DFT results

ZnGe2As3 (space group No. 9)
functional: r2SCAN
average Bader charge of Zn: 0.57 e
average Bader charge of Ge: 0.46 e
average Bader charge of As: -0.49 e

Cs3KTl2H6 (space group P-3m1)
functional: r2SCAN+rVV10
average Bader charge of Cs: 0.77 e
average Bader charge of K: 0.77 e
average Bader charge of Tl: 0.10 e
average Bader charge of H: -0.54 e

La2Ag3Zn (space group No. 25)
functional: r2SCAN
average Bader charge of La: 1.44 e
average Bader charge of Ag: -0.80 e
average Bader charge of Zn: -0.48 e

Ti2Ni2In (space group No. 136)
functional: r2SCAN
average Bader charge of Ti: 1.36 e
average Bader charge of Ni: -1.20 e
average Bader charge of In: -0.33 e

AcNp2F11 (space group No. 72)
functional: r2SCAN+U
average Bader charge of Ac: 2.55 e
average Bader charge of Np: 2.87 e
average Bader charge of F: -0.75 e

La8P4Se3 (space group No. 12)
functional: r2SCAN+rVV10
average Bader charge of La: 1.51 e
average Bader charge of P: -1.85 e
average Bader charge of Se: -1.47 e

Lu4(Te4O10)(SO4)4 (space group No. 2)
functional: r2SCAN
average Bader charge of Lu: 2.34 e
average Bader charge of Te: 2.43 e
average Bader charge of S: 4.14 e
average Bader charge of O: -1.37 e

MgInGaO4 (space group No. 160)
functional: r2SCAN
average Bader charge of Mg: 1.74 e
average Bader charge of In: 1.96 e
average Bader charge of Ga: 1.97 e
average Bader charge of O: -1.42 e

HgAs2 (space group No. 14)
functional: r2SCAN+rVV10
average Bader charge of Hg: 0.13 e
average Bader charge of As: -0.07 e

FeRuAl2 (space group No. 123)
functional: r2SCAN
average Bader charge of Fe: -1.09 e
average Bader charge of Ru: -2.62 e
average Bader charge of Al: 1.86 e

K2U3O8(SeO3)2 (space group P-1)
functional: r2SCAN
average Bader charge of K: 0.89 e
average Bader charge of U: 3.06 e
average Bader charge of Se: 2.11 e
average Bader charge of O: -1.08 e

B6Sb (space group No. 166)
functional: r2SCAN
average Bader charge of B: -0.07 e
average Bader charge of Sb: 0.40 e

K4Pa3UN8 (space group R-3m)
functional: r2SCAN
average Bader charge of K: 0.77 e
average Bader charge of Pa: 2.51 e
average Bader charge of U: 2.36 e
average Bader charge of N: -1.62 e

VPt6Sb (space group No. 123)
functional: r2SCAN
average Bader charge of V: 1.42 e
average Bader charge of Pt: -0.40 e
average Bader charge of Sb: 0.99 e

Tl2AgGeBr5 (space group No. 36)
functional: r2SCAN+rVV10
average Bader charge of Tl: 0.69 e
average Bader charge of Ag: 0.46 e
average Bader charge of Ge: 1.00 e
average Bader charge of Br: -0.57 e

BaAg9In2 (space group No. 166)
functional: r2SCAN
average Bader charge of Ba: 1.29 e
average Bader charge of Ag: -0.20 e
average Bader charge of In: 0.23 e